CsCl-type BiU was studied in PBEsol, where its elastic constant C12 equals 69.19 GPa, its elastic constant C44 equals 28.41 GPa, its largest spin moment on one atom equals 2.456 μB, its Poisson's ratio (Hill average) equals 0.361, its longitudinal speed of sound in a polycrystal equals 2.908 km/s and its transverse speed of sound in a polycrystal equals 1.356 km/s. As measured, BiU (Fm-3m) has an ordered moment of 3 μB (for U, neutron diffraction).
AgCo2Hf (space group P4/mmm) was studied in BEEF-vdW, where its elastic constant C12 equals 95.04 GPa, its elastic constant C13 equals 127.9 GPa, its elastic constant C33 equals 217.4 GPa, its elastic constant C44 equals 109.8 GPa, its largest spin moment on one atom equals 0.597 μB and its Poisson's ratio (Hill average) equals 0.281.